Calculated properties

Cu2SnCl6 (R3), +3% biaxial strain in the (0001) plane; PET-OMAD-S+D3(BJ) (machine-learned potential); minimum optical phonon frequency ω$_{min}$ at the Γ point (imaginary modes negative): 63.07 cm-1
Mn2Bi (P4/nmm); PET-OMat-S (machine-learned potential) (remark: not the ground state); minimum optical phonon frequency ω$_{min}$ at the Γ point (imaginary modes negative): 57.50 cm-1
alpha-cobalt (P6$_{3}$/mmc, hexagonal), +2% uniaxial strain along [1-100]; PET-OMat-S (machine-learned potential); minimum optical phonon frequency ω$_{min}$ at the Γ point (imaginary modes negative): 149.7 cm-1
cubic Sr$_{2}$AlNbO$_{6}$ (strontium aluminum niobate) (Fm-3m, cubic), +1% biaxial strain in the (111) plane; PBEsol; minimum optical phonon frequency ω$_{min}$ at the Γ point (imaginary modes negative): -42.56 cm-1
rhombohedral CaGeTe$_{2}$ (R-3m, rhombohedral), at 1 GPa; r2SCAN; minimum optical phonon frequency ω$_{min}$ at the Γ point (imaginary modes negative): 53.17 cm-1; relative permittivity ε$_{r}$ (electronic contribution, averaged over directions): 12.09; mean long-wavelength refractive index: 3.476
tetragonal LaHg$_{3}$Al (I4mm, tetragonal), +1% biaxial strain in the (001) plane, other dimensions held; HSE06; minimum optical phonon frequency ω$_{min}$ at the Γ point (imaginary modes negative): 34.86 cm-1
rhombohedral arsenic, +2.4% biaxial strain in the (0001) plane, other dimensions held; PBEsol+D3(BJ); minimum optical phonon frequency ω$_{min}$ at the Γ point (imaginary modes negative): 139.7 cm-1
Rh2O3(II)-type indium oxide, +0.75% uniaxial strain along [010]; PBEsol; minimum optical phonon frequency ω$_{min}$ at the Γ point (imaginary modes negative): 92.65 cm-1